DFT results

I-42d CuBS2(110) on I4/mmm Na2HgO2(110) / r2SCAN+rVV10 / work of separation 0.669 J/m2 / closest atomic contact across the interface 1.40 Å / interfacial dipole energy 1.72 eV
trigonal SrMg2Sb2(0001) with a cubic PtAl(111) overlayer / r2SCAN+rVV10 (remark: this method failed a lab check: work of separation) / work of separation 1.88 J/m2
trigonal ZrSe2(0001) with a hexagonal ScAl3C3(0001) overlayer / r2SCAN+rVV10 / work of separation 1.38 J/m2 / closest atomic contact across the interface 2.85 Å
Pm-3m Sc3InN(111) on Ibam SiS2(100) / r2SCAN+rVV10 (remark: this method failed a lab check: work of separation) / work of separation 1.07 J/m2
α-Co2Si(100) with an orthorhombic Ni2Si(100) overlayer / r2SCAN+rVV10 / work of separation 6.02 J/m2 / closest atomic contact across the interface 2.26 Å / contact potential difference (CPD) 0.652 eV
monoclinic PaOBr3(001) with a cubic SiGe(110) overlayer / r2SCAN+rVV10 / work of separation 0.23 J/m2 / closest atomic contact across the interface 2.52 Å / interfacial dipole energy -0.42 eV
cubic Cu3VS4(110) with an orthorhombic Na2PtO2(001) overlayer / r2SCAN+rVV10 / work of separation 1.02 J/m2 / closest atomic contact across the interface 1.84 Å / interfacial dipole energy -0.869 eV
tetragonal Ga2AsP(001) [zincblende (100)] with a monoclinic As2Te3(001) overlayer / r2SCAN+rVV10 / work of separation 0.79 J/m2 / closest atomic contact across the interface 2.39 Å / interfacial dipole energy -0.28 eV
I4/mcm Ta2Ni(110) on Pm-3m MgPd(110) / r2SCAN+rVV10 / work of separation 3.55 J/m2 / closest atomic contact across the interface 2.58 Å / contact potential difference (CPD) -0.24 eV
cubic ThO2(111) with a trigonal SnSe2(0001) overlayer / r2SCAN+rVV10 / work of separation 0.471 J/m2 / closest atomic contact across the interface 3.39 Å / interfacial dipole energy -0.179 eV
V(110)/tetragonal zirconia-structured ZrO2(001) stack / r2SCAN+rVV10 (remark: this method failed a lab check: a work of adhesion's change between two substrates) / work of separation 2.99 J/m2 / metal–substrate work of adhesion Wa (not exceeding 2σ_metal) 2.99 J/m2 / contact angle θ 88.6 degrees
Pm-3m HoHg(110) on Ia-3 Tm2O3(110) / r2SCAN+rVV10 (remark: this method failed a lab check: work of separation) / work of separation 2.28 J/m2
monoclinic La2Si2O7(011) with a rhombohedral BaTiO3(11-20) overlayer / r2SCAN+rVV10 / work of separation 1.09 J/m2 / closest atomic contact across the interface 2.33 Å / interfacial dipole energy 1.69 eV
orthorhombic BaZnOS(010) with an orthorhombic perovskite BaTiO3(100) overlayer / r2SCAN+rVV10 / work of separation 0.65 J/m2 / closest atomic contact across the interface 2.57 Å
monoclinic AlNbO4(001) with a NaCl-type GdSb(100) overlayer / r2SCAN+rVV10 (remark: this method failed a lab check: work of separation) / work of separation 0.52 J/m2
cubic BaMoO3(100) with a C49 ZrSi2(010) overlayer / r2SCAN+rVV10 / work of separation 3.05 J/m2 / closest atomic contact across the interface 2.11 Å